Task: estimate the DFT-r2SCAN result for Ni2CuSi (I4/mmm).
Answer: net magnetic moment 0.00 μB per formula unit